Computed values

Task: estimate the r2SCAN+rVV10 result for Li2HgBr4 in I-4, tetragonal.
Answer: mean phonon frequency (Li) 310 cm-1, mean phonon frequency (Hg) 59 cm-1 and mean phonon frequency (Br) 94 cm-1

Q: What does r2SCAN + SOC give for electrons in BaZn(BO3)F in P-6, hexagonal?
A: The Seebeck coefficient at 600 K (doping 1e+18 per cm³) is -495 μV/K, the Seebeck coefficient at 600 K (doping 1e+19 per cm³) is -300 μV/K and the Seebeck coefficient at 600 K (doping 1e+20 per cm³) is -125 μV/K.